Computed values

Na14Mg2Te9 in P-3, N on Te's site, site 6g at 0.05 0.69 0.66 / r²SCAN+rVV10 with HSE06 band edges / transition level above valence band (+2/+1): 0.55 eV / transition level below conduction band (+2/+1): 2.48 eV / transition level above valence band (+1/0): 0.72 eV / transition level below conduction band (+1/0): 2.30 eV / transition level above valence band (0/-1): 1.57 eV / transition level below conduction band (0/-1): 1.46 eV
4H-SiC, Ti interstitial defect / r²SCAN with HSE06 band edges / transition level above valence band (+1/0): 2.82 eV / transition level below conduction band (+1/0): 0.32 eV